DFT results

Q: What does r²SCAN give for amorphous molybdenum-tungsten-boron (41 at.% Mo, 19 at.% W and 40 at.% B) (remark: a learned potential made the glass)?
A: The density is 10.8 g/cm³.

Q: What does r²SCAN give for ScZrN2 (P4/nmm)?
A: The density is 5.82 g/cm³, the energy above competing phases is 13 meV/atom, the cohesive energy is 6.91 eV/atom and the states at Fermi level is 0.22 per eV per atom.